Computed values

Al(111)/Li-terminated LiAlO2(101) (γ-LiAlO2 structure) / r2SCAN+rVV10 with HSE06 band edges / barrier height Φ_Bn: 2.52 eV
TiTe2(0001) contact to LaN(100) / r2SCAN+rVV10 with HSE06 band edges (remark: this method failed a lab check: a barrier's change between two metals on one substrate) / barrier height Φ_Bn: 0.27 eV / barrier height Φ_Bp: 0.37 eV
Y3Ge4(001) contact to cubic GeTe(100) / r2SCAN+rVV10 with HSE06 band edges (remark: this method failed a lab check: a barrier's change between two metals on one substrate) / barrier height Φ_Bn: 0.26 eV / barrier height Φ_Bp: 0.02 eV
Ni(001)/CaO(001) (rock salt structure) / r2SCAN+rVV10 with HSE06 band edges / barrier height Φ_Bn: 2.56 eV
SiGe(110) covered by NbPd3 / r2SCAN with HSE06 band edges (remark: this method failed its lab check) / barrier height Φ_Bn: 0.68 eV / barrier height Φ_Bp: 0.36 eV
Ge(111) covered by TiNi3 / r2SCAN with HSE06 band edges (remark: this method failed its lab check) / barrier height Φ_Bn: 0.59 eV / barrier height Φ_Bp: 0.07 eV
c-BN(110) covered by Ni3Sb / r2SCAN with HSE06 band edges (remark: this method failed its lab check) / barrier height Φ_Bn: 2.73 eV / barrier height Φ_Bp: 3.05 eV
MoNi4 on Si(001) / r2SCAN with HSE06 band edges (remark: this method failed its lab check) / barrier height Φ_Bn: 0.44 eV / barrier height Φ_Bp: 0.68 eV
HfGa3 on AlN(000-1) / r2SCAN with HSE06 band edges (remark: this method failed its lab check) / barrier height Φ_Bn: 2.26 eV / barrier height Φ_Bp: 3.35 eV
R-3m PtCoO2(01-12) on Fm-3m ZrO2(111) / r2SCAN+rVV10 with HSE06 band edges (remark: this method failed a lab check: a barrier's change between two metals on one substrate) / barrier height Φ_Bn: 1.99 eV / barrier height Φ_Bp: 3.00 eV
InAlAs2(001) covered by MoAl5 / r2SCAN with HSE06 band edges (remark: this method failed its lab check) / barrier height Φ_Bn: 0.32 eV / barrier height Φ_Bp: 1.04 eV
BeTe(001) covered by PdCoO2 / r2SCAN with HSE06 band edges (remark: this method failed a lab check: a barrier's change between two contacts on one III–V crystal; this method failed a lab check: a barrier's change between two nitrides or other such compounds on Si or Ge) / barrier height Φ_Bn: 2.15 eV / barrier height Φ_Bp: 0.26 eV